Computed values

## MgZn2Se3 (Imm2)
ensemble Monte Carlo (on r2SCAN's valleys corrected by HSE06) results
drop in electron drift velocity from its peak to its value at twice the peak field: 31 %
peak drift velocity vp of electrons: 1.87 10⁷ cm/s
field E at which electron vd reaches 90% of v_max: 34 kV/cm
MC-simulated electron mobility μn along the applied field: 640 cm²/(V s)
field Ep at the maximum of the electron velocity-field characteristic: 43 kV/cm
average energy per electron in an electric field of 100 kV/cm: 0.992 eV